Simulation summary

crystal; symmetry; case; functional; result
Co4Cu5; I4/mmm, No. 139; -; DFT-PBEsol; "N(E) within ~0.2 eV of EF 0.866 states/eV per atom; spin polarization near the Fermi level -63.38 %; largest single-site spin moment (m_max) 1.568 Bohr magnetons"
YRh2Zn4; P4_2/mnm, No. 136; (100) slab, thickness t = 14.7 Å; DFT-HSE06; N(E) within ~0.2 eV of EF 0.284 states/eV per atom